{"formula": "monoclinic BKMgO3", "sg": "C2/c, no. 15", "xc": "r²SCAN", "lowest optical phonon at the zone centre (negative if imaginary) [cm⁻¹]": 99.66, "mean electronic relative permittivity": 2.661, "long-wavelength refractive index (mean over directions)": 1.631}
{"formula": "orthorhombic Br6CeCs2In", "sg": "Pmmn, no. 59", "xc": "r2SCAN+U", "site moments (Ce) [μB]": 1.01}
{"formula": "monoclinic KRbSeSiTe2", "sg": "C2/m, no. 12", "xc": "r2SCAN+rVV10", "energy above hull [meV/atom]": 22, "cohesive energy [eV/atom]": 3.27, "density [g/cm³]": 3.75, "formation energy with spin-orbit coupling [eV/atom]": -0.887}
{"formula": "rhombohedral Cu5Mg", "sg": "R32, no. 155", "xc": "r²SCAN", "interband ε2 (3 eV)": 6.5, "interband ε2 (5 eV)": 6.0}
{"formula": "rhombohedral Cl6MnNiRb2", "sg": "R-3m, no. 166", "xc": "r2SCAN+U+rVV10", "electrons per atom (filled shells, Rb 4p)": 6.0, "band centre from the valence band top (filled shells, Rb 4p) [eV]": -9.19, "electrons per atom (filled shells, Ni 3d)": 8.3, "band centre from the valence band top (filled shells, Ni 3d) [eV]": -3.37, "electrons per atom (filled shells, Mn 3d)": 5.2, "band centre from the valence band top (filled shells, Mn 3d) [eV]": -2.67}
{"formula": "tetragonal HfN5VZr3 (110)", "sg": "I4mm, no. 107", "case": "film thickness 6.7 Å", "xc": "PBEsol+DMFT", "remark": "not the ground state", "calculated band gap [eV]": 0.00}
{"formula": "monoclinic CaGa3LaS7", "sg": "P2_1, no. 4", "xc": "HSE", "calculated band gap [eV]": 3.33}
{"formula": "orthorhombic BaInNi2", "sg": "Pmma, no. 51", "xc": "r²SCAN", "electrons per atom (filled shells, Ba 5p)": 5.9, "band centre from the Fermi level (filled shells, Ba 5p) [eV]": -13.71, "electrons per atom (filled shells, Ni 3d)": 8.9, "band centre from the Fermi level (filled shells, Ni 3d) [eV]": -1.56, "electrons per atom (filled shells, In 5s)": 1.6, "band centre from the Fermi level (filled shells, In 5s) [eV]": -5.60}
{"formula": "tetragonal Mg4SrY3", "sg": "P4/mmm, no. 123", "xc": "r²SCAN", "electrons per atom (filled shells, Y 4d)": 2.5, "band centre from the Fermi level (filled shells, Y 4d) [eV]": -1.04}
{"formula": "orthorhombic N3PSr2", "sg": "Cmce, no. 64", "case": "holes", "xc": "r2SCAN with spin–orbit coupling", "Seebeck coefficient at 300 K (doping 1e+18 per cm³) [μV/K]": 536, "Seebeck coefficient at 300 K (doping 1e+19 per cm³) [μV/K]": 340, "Seebeck coefficient at 300 K (doping 1e+20 per cm³) [μV/K]": 165, "Seebeck coefficient at 300 K (doping 1e+21 per cm³) [μV/K]": 62}
{"formula": "orthorhombic CoFe6W", "sg": "Fmmm, no. 69", "xc": "HSE", "remark": "doubtful: it relaxed to a cell whose proportions differ from the given one's by over 8%", "volume [Å³ per atom]": 13.0}
{"formula": "orthorhombic Hf3In3Ti2", "sg": "Immm, no. 71", "xc": "HSE03", "volume [Å³ per atom]": 20.5}
{"formula": "Zn4OS3", "sg": "Pmn21", "xc": "r²SCAN", "remark": "without LO-TO splitting", "highest zone-center phonon [cm⁻¹]": 455}
{"formula": "monoclinic Ga2Mg5 (001)", "sg": "C2/c, no. 15", "case": "film thickness 6.8 Å", "xc": "GGA-PBEsol", "density of states within about 0.2 eV of the Fermi level [states/eV per atom]": 0.384}
{"formula": "tetragonal CdCr2O8Y", "sg": "I-4m2, no. 119", "xc": "r²SCAN", "Curie temperature [K]": 69, "mean field temperature [K]": 84, "Curie Weiss temperature [K]": 84, "magnon bandwidth [meV]": 57}
{"formula": "triclinic O7S2Zn", "sg": "P-1, no. 2", "xc": "r²SCAN", "rms displacement at 298 K (O, a) [Å]": 0.122, "rms displacement at 298 K (O, b) [Å]": 0.123, "rms displacement at 298 K (O, c) [Å]": 0.120}
{"formula": "Li8RhS6", "sg": "R-3", "xc": "r²SCAN", "density [g/cm³]": 2.53, "energy above competing phases [meV/atom]": 140, "cohesive energy [eV/atom]": 3.57, "states at Fermi level [per eV per atom]": 0.28}
{"formula": "rock-salt BaS", "sg": "Fm-3m, no. 225", "case": "S_i, defect formation energy minimized over growth conditions", "xc": "r2SCAN+rVV10 with HSE06 band edges", "remark": "further charges may be stable", "formation energy with Fermi level in mid gap [eV]": 1.36}
{"formula": "MgHgS2", "sg": "P-4m2", "xc": "GLLB-SC", "calculated band gap [eV]": 2.38}
{"formula": "hexagonal FeGe", "xc": "MS2", "remark": "doubtful: it includes the strain energy of another functional's geometry", "formation energy [eV per atom]": -0.16}
{"formula": "CdSn2Se2Te", "sg": "P3m1", "xc": "rev-vdW-DF2", "formation energy [eV per atom]": -0.43}
{"formula": "monoclinic I3NbO", "sg": "C2, no. 5", "case": "600 K", "xc": "r2SCAN+rVV10", "frequency below which heat is carried (50%) [cm-1]": 120, "frequency below which heat is carried (90%) [cm-1]": 750}
{"formula": "trigonal CsF6LiPt", "sg": "P312, no. 149", "case": "in the RbLiPtF6 lattice", "xc": "r²SCAN", "static dielectric constant": 4.7}
{"formula": "rhombohedral Ca3N2", "sg": "R-3c, no. 167", "case": "Ca_i, defect formation energy minimized over growth conditions", "xc": "r2SCAN with HSE06 band edges", "remark": "further charges may be stable", "formation energy with Fermi level in mid gap [eV]": 1.40}